First-principles data

At the DFT-r2SCAN level, V (space group Pm-3n) shows an electrons per atom (filled shells, V 3d) of 4.0 and a band centre from the Fermi level (filled shells, V 3d) of -1.39 eV.
According to DFT-r2SCAN, an YZn3P3(10-11) slab (space group P63/mmc) (remark: may be polar) has a surface energy of 0.90 J/m2.
Measurements on LiInP2O7 (P21) find a density of 3.58 g/cm³ (monoclinic, calculated from lattice parameters). According to DFT-r2SCAN, LiInP2O7 (space group P21) has a shear modulus of 39.3 GPa, a Young's modulus of 97.0 GPa, a Poisson ratio of 0.23, a density of 3.53 g/cm³, a hydrostatic bulk modulus of 52.7 GPa and a universal anisotropy index of 0.95.
At the DFT-r2SCAN level, MoCr (space group Pm-3m) shows a wavelength (dip in reflectance) of 440 nm and a reflectance (dip in reflectance) of 57 %.
At the PET-OMAD-S (machine-learned potential) level, La2W4SiGe3C2 (space group I4mm) shows an energy of formation of -0.35 eV/atom.
At the r²SCAN+SOC level, CaIr2P2 (space group P3221) (remark: The undoped crystal's own electrons and holes change the coefficient by 10 μV/K or more up to 10¹⁸ per cm³ at 300 K, up to 10²⁰ at 600 K and up to 10²⁰ at 900 K, and the second set's often at heavier doping and lower temperature too. Those values, of which some even have their sign reversed, hang on the gap, and on giving electrons and holes the same relaxation time. r2SCAN usually makes a gap too narrow. HSE06 gives these bands a gap of 0.57 eV) shows a undoped Seebeck coefficient (a, 300 K) of -186 μV/K, a undoped Seebeck coefficient (a, 600 K) of -158 μV/K, a undoped Seebeck coefficient (a, 900 K) of -140 μV/K, a undoped Seebeck coefficient (c, 300 K) of 189 μV/K, a undoped Seebeck coefficient (c, 600 K) of 83 μV/K and a undoped Seebeck coefficient (c, 900 K) of 36 μV/K.
At the DFT (LDA) level, Ag5Pt (space group Pmmm) shows a lowest optical phonon at the zone centre (negative if imaginary) of 40.57 cm⁻¹.
According to DFT-r2SCAN, Ba2CuO2Se (space group C2/m) has a net moment of 0.00 μB/atom.
According to DFT-r2SCAN, Sr5GaSi2 (space group I4/mcm) has a net moment of 0.00 μB/atom.
According to DFT-r2SCAN, Sr2MgPt4Ga3 (space group P-4m2) has a states at the Fermi level per eV per atom of its element (Sr 4d) of 0.41, a states at the Fermi level per eV per atom of its element (Pt 5d) of 0.27, a states at the Fermi level per eV per atom of its element (Ga 4s) of 0.078 and a states at the Fermi level per eV per atom of its element (Ga 4p) of 0.50.
At the DFT-r2SCAN level, SrAg3GaSe4 (space group C2/c) shows a calculated band gap of 0.14 eV.
According to r²SCAN+rVV10, P212121 BaGeO3(001) on P-4m2 InGaAs2(001) [zincblende (100)] has a work of separation of 0.76 J/m², a shortest distance across of 1.93 Å and an interface dipole of -1.99 eV.
At the DFT-r2SCAN level, Sr2Sn (space group Pnma) shows a bulk modulus of 27 GPa.
At the r²SCAN+rVV10 level, Sn4As3 (space group R-3m) shows a shear modulus of 37 GPa and a Young's modulus of 91 GPa.
According to DFT-PBEsol, a VCo3Ni4(100) slab (space group I4/mmm) (6.9 Å film) (remark: doubtful) has a surface energy of 2.88 J/m2.
At the DFT-r2SCAN level, PaFeAsN (space group P4/nmm) shows a field gradient Vzz (N) of 0.39 ×10²¹ V/m², a field gradient's asymmetry (N) of 0.00, a quadrupole coupling size (N) of 0.191 MHz and a highest NQR line (N) of 0.143 MHz.